Formula; Symmetry; Method; Result
ZrTiPd2Cu2In2; P-4m2, tetragonal; hybrid DFT (HSE06); "unit cell volume 131.8 Å³; number of atoms in the cell 8"
K2NaH3F6; C2/m, monoclinic; DFT (r2SCAN); unit cell volume (24 atoms) 357.3 Å³
chalcopyrite CuInSe2; -; HSE06+D3; unit cell volume (Z = 4) 380.0 Å³
Rb3TeO4F; P-43m, cubic; DFT (r2SCAN); "unit cell volume 205.0 Å³; number of atoms in the cell 9; volume per atom 22.78 Å³"
Li2AgPb; F-43m, cubic; DFT-PBEsol; "unit cell volume 291.2 Å³; number of formula units Z 4"
CuMo2Cl7; P21/m, monoclinic; r²SCAN+rVV10; unit cell volume (Z = 2) 480.6 Å³
Nb2Pt; I4/mcm; r²SCAN+rVV10; "unit cell volume 210.8 Å³; number of atoms in the cell 12"
Cs2Pb2I4ClBr; Amm2, orthorhombic; DFT (r2SCAN); unit cell volume (20 atoms) 905.3 Å³
Ti2SeO; P-62m, hexagonal; MACE-MPA-0 (machine-learned potential); "unit cell volume 168.4 Å³; number of atoms in the cell 12; volume per atom 14.03 Å³"
BeGa2Se4; I-4, tetragonal; rev-vdW-DF2; "unit cell volume (Z = 2) 313.5 Å³; volume per atom 22.39 Å³"
Mg3NiO4; Pm-3m; DFT-PBEsol; "unit cell volume 72.96 Å³; number of atoms in the cell 8; volume per atom 9.120 Å³"
Cs4Al6O11; R-3m, rhombohedral; DFT (r2SCAN); "unit cell volume (hexagonal axes) 1108 Å³; number of atoms in the cell 63"
SrF2; Pnma; hybrid DFT (HSE06); "unit cell volume 179.4 Å³; number of formula units Z 4; volume per atom 14.95 Å³"
Rb4Ge(P2Se6)2; Pca21, orthorhombic; vdW-DF-cx; "unit cell volume 2468 Å³; number of atoms in the cell 84"
Cs2GeP2; Ibam, orthorhombic; hybrid DFT (HSE06); unit cell volume (20 atoms) 696.2 Å³
MgLaYO4; Aem2, orthorhombic; DFT (r2SCAN); unit cell volume (28 atoms) 364.1 Å³
V4Pd5Pt3; C2, monoclinic; DFT (r2SCAN); "unit cell volume 342.4 Å³; number of formula units Z 2; volume per atom 14.26 Å³"
CdP2; I4122, tetragonal; PET-OMAD-S (machine-learned potential); "unit cell volume 261.3 Å³; number of formula units Z 4; volume per atom 21.77 Å³"
Rh3Pt; Pm-3m, cubic; PET-OMAD-S (machine-learned potential); "unit cell volume 55.34 Å³; number of formula units Z 1"
PtNi; R-3m, rhombohedral; DFT-PBEsol; "unit cell volume (hexagonal axes, 6 atoms) 78.06 Å³; volume per atom 13.01 Å³"
CaMg2N2; P-3m1, trigonal; PET-OMat-S+D3(BJ) (machine-learned potential); "unit cell volume (Z = 1) 64.60 Å³; volume per atom 12.92 Å³"
Cs2HgGeTe4; I-42m, tetragonal; r²SCAN+rVV10; "unit cell volume 604.8 Å³; number of atoms in the cell 16"
Zr2VN3; C2/m, monoclinic; DFT-PBEsol; "unit cell volume 130.3 Å³; number of atoms in the cell 12"
Hg2As3P; P21, monoclinic; DFT (r2SCAN); "unit cell volume 315.7 Å³; number of formula units Z 2"